Simulation summary

Calculations on La₂CuGe [Fm3̄m] with MS2 yield a unit cell volume (16 atoms) of 395.3 Å³.